Calculated properties

Cs3O4P (#62) by r²SCAN => nearest neighbours (P–O) 1.55 Å, nearest neighbours (Cs–O) 2.94 Å
LaNiP (P63/mmc) by r²SCAN => nearest neighbours (Ni–P) 2.32 Å, nearest neighbours (La–Ni) 3.09 Å, nearest neighbours (La–P) 3.10 Å
La6Ga11NbO28 (C2) by r²SCAN => nearest neighbours (Ga–O) 1.80 Å, nearest neighbours (Nb–O) 1.99 Å, nearest neighbours (La–O) 2.38 Å
GaGePd6 (#121) by r²SCAN => nearest neighbours (Pd–Ge) 2.48 Å, nearest neighbours (Pd–Ga) 2.53 Å
Ir2AgZn3 (Cmmm) by r²SCAN => nearest neighbours (Ir–Zn) 2.57 Å, nearest neighbours (Ag–Zn) 2.63 Å
Cu4Ge2Y (#65) by r²SCAN => nearest neighbours (Cu–Ge) 2.38 Å, nearest neighbours (Y–Ge) 3.10 Å
La6Ir2SeS3 (C2/m) by r²SCAN+rVV10 => nearest neighbours (La–Ir) 2.84 Å, nearest neighbours (La–S) 2.94 Å, nearest neighbours (La–Se) 3.05 Å
CrF6Tl2 (#164) by r²SCAN+U => nearest neighbours (Cr–F) 1.83 Å, nearest neighbours (Tl–F) 2.96 Å
AgBaBi2Mg (#119) by r²SCAN+rVV10 => nearest neighbours (Ag–Bi) 2.93 Å, nearest neighbours (Mg–Bi) 2.93 Å, nearest neighbours (Ba–Bi) 3.71 Å
IrK4O4 (#12) by r²SCAN => nearest neighbours (Ir–O) 1.91 Å, nearest neighbours (K–O) 2.64 Å
Na2Ba6Mn2Ta2O17 (P-3m1) by r²SCAN+U => nearest neighbours (Mn–O) 1.66 Å, nearest neighbours (Ta–O) 1.91 Å, nearest neighbours (Na–O) 2.24 Å, nearest neighbours (Ba–O) 2.62 Å
Cm5PS4 (#166) by r²SCAN => nearest neighbours (Cm–S) 2.81 Å, nearest neighbours (Cm–P) 2.82 Å
NaPmS2 (#166) by r²SCAN => nearest neighbours (Pm–S) 2.83 Å, nearest neighbours (Na–S) 2.95 Å
AlAt4Au (#82) by r²SCAN+rVV10 => nearest neighbours (Al–At) 2.66 Å, nearest neighbours (Au–At) 2.87 Å
C11H10Br2O3 (#4) by r²SCAN+rVV10 => nearest neighbours (H–O) 0.97 Å, nearest neighbours (C–H) 1.08 Å, nearest neighbours (C–O) 1.22 Å, nearest neighbours (C–C) 1.33 Å, nearest neighbours (C–Br) 1.87 Å
Br6CeFe (#162) by r²SCAN+U+rVV10 => nearest neighbours (Fe–Br) 2.63 Å, nearest neighbours (Ce–Br) 2.79 Å
Ba2S6ThZr (#14) by r²SCAN+rVV10 => nearest neighbours (Zr–S) 2.55 Å, nearest neighbours (Th–S) 2.74 Å, nearest neighbours (Ba–S) 3.16 Å
InMg2Y8 (#12) by r²SCAN => nearest neighbours (Y–Mg) 3.20 Å, nearest neighbours (Y–In) 3.24 Å
Mg3Cu8Ge (R3m) by r²SCAN => nearest neighbours (Cu–Cu) 2.44 Å, nearest neighbours (Mg–Cu) 2.83 Å, nearest neighbours (Cu–Ge) 2.85 Å
O4SmV (#141) by r²SCAN => nearest neighbours (V–O) 1.71 Å, nearest neighbours (Sm–O) 2.37 Å
Fe2GdGe2 (#139) by r²SCAN => nearest neighbours (Fe–Ge) 2.45 Å, nearest neighbours (Gd–Ge) 3.05 Å
Ni2Be4Si (P63mc) by r²SCAN => nearest neighbours (Be–Be) 2.05 Å, nearest neighbours (Ni–Be) 2.11 Å, nearest neighbours (Ni–Si) 2.37 Å
CaMg3Y2 (#123) by r²SCAN => nearest neighbours (Y–Mg) 3.29 Å, nearest neighbours (Ca–Mg) 3.43 Å
AlLaNi (#62) by r²SCAN => nearest neighbours (Ni–Al) 2.45 Å, nearest neighbours (La–Ni) 2.72 Å